Simulation summary

formula, space group, method, ΔE_hull [meV/atom], crystal binding energy relative to isolated atoms [eV per atom], density of states at the Fermi energy [per eV per atom], unrenormalized Sommerfeld coefficient γ0 [mJ/(mol K²)], density ρ [g cm⁻³], formation energy per atom including spin-orbit coupling [eV per atom]
Ca2Ni3PtSb4, P-4m2, r²SCAN, 58, 3.99, 0.50, 11.9, 7.65, -0.584